{"compound": "Zn₂SiS₄", "space_group": "No. 7", "method": "PBE", "calculated direct gap Eg^dir [eV]": 2.68}
{"compound": "K₂TlTaS₄", "space_group": "No. 36", "method": "r2SCAN+rVV10", "calculated direct gap Eg^dir [eV]": 2.86}
{"compound": "Y₃SbTe₃", "space_group": "No. 160", "method": "HSE06", "calculated direct gap Eg^dir [eV]": 1.62}
{"compound": "ordered TlI₀.₅Br₀.₅", "space_group": "No. 166", "method": "HSE06", "calculated direct gap Eg^dir [eV]": 2.63}